- orthorhombic Nb₂Co₃Ir₃ (space group Amm2): r2SCAN net magnetic moment μ 0.00 Bohr magnetons per atom